Simulation summary

Calculations on Sr₁₂Co₄MnGa₆IrAs₆O₁₈ (C222) with DFT (r2SCAN) yield a shear elastic modulus of 59 GPa and an elastic modulus (E) of 148 GPa. Calculations on MoNi₂Ru (P4/mmm) with DFT-PBEsol yield a softest optical mode frequency at q = 0 (negative if unstable) of 126.9 cm⁻¹, a phonon resistivity ρ_ph perpendicular to c at T = 300 K of 20.00 μΩ-cm, a phonon-limited electrical resistivity ρ_c at 300 K of 27.71 μΩ-cm, an electron-phonon coupling strength λ of 0.785 and an electronic mean free path ℓ at 300 K of 2.743 nm. With hybrid DFT (HSE06), we obtain for a La–Hf defect pair (La_Al–Hf_Al) in sapphire (Al₂O₃) an E(2+/+) - E_VBM of 0.45 eV, an E_CBM - E(2+/+) of 7.65 eV, an E(+/0) - E_VBM of 6.62 eV, an E_CBM - E(+/0) of 1.48 eV, an E(0/-) - E_VBM of 7.36 eV and an E_CBM - E(0/-) of 0.74 eV. Calculations on a Si₃Ge (112) [diamond structure (110)]/rhombohedral LaAlO₃ (101̄4) stack with r²SCAN+rVV10 yield a work of separation of 2.00 J m-2, a minimum interfacial distance of 1.75 Å and an interfacial dipole of 2.50 eV. Calculations on W₂Pd₃Pt (Pmm2) with DFT (r2SCAN) yield a bulk modulus of 275 GPa. With DFT (r2SCAN), we obtain for KSr2GdSn12O16 (P3) a crystallographic density D_x of 5.74 g/cm3, an energy above the lowest-energy combination of other phases of 89 meV atom⁻¹ and a cohesive energy of 4.69 eV atom⁻¹. With r²SCAN+rVV10, we obtain for Pb₉TiO₁₁ (P4) a formation enthalpy of -1.52 eV atom⁻¹. Calculations on K₂PtAs₂ (Cmcm) with r²SCAN+rVV10 yield a principal component of the electric field gradient at the arsenic site of 13.6 ×10²¹ V/m², a η_Q(As) of 0.11, an As quadrupolar coupling magnitude of 102 MHz and a maximum arsenic nuclear quadrupole resonance (NQR) frequency of 51.3 MHz. Calculations on Cmc21 MoP2(021) on P42/m La2Pd2O5(111) with r²SCAN+rVV10 (remark: this method failed a lab check: work of separation) yield a work of separation of 1.98 J m-2. Calculations on Y₅GaSi₂ (I4/mcm) with DFT (r2SCAN) yield an Y 4d orbital occupancy per atom of 2.0, an occupied Y 4d band center relative to the Fermi level of -1.83 eV, a Ga 4s orbital occupancy per atom of 1.2, an occupied Ga 4s band center relative to the Fermi level of -6.23 eV, a Ga 4p orbital occupancy per atom of 2.8 and an occupied Ga 4p band center relative to the Fermi level of -1.51 eV. With PET-OMat-S (machine-learned potential), we obtain for HfZrGeP (R3m) a softest optical mode frequency at q = 0 (negative if unstable) of 123.8 cm⁻¹. Calculations on Ag₂ZnSiTe₄ (I4̄) with r²SCAN+rVV10 yield a slope of E_g versus pressure of 60.9 meV/GPa, a theoretical dE_g/d ln V of -3.05 eV, a theoretical logarithmic volume derivative of the minimum direct bandgap of -3.05 eV and a bulk modulus of elasticity of 50.1 GPa.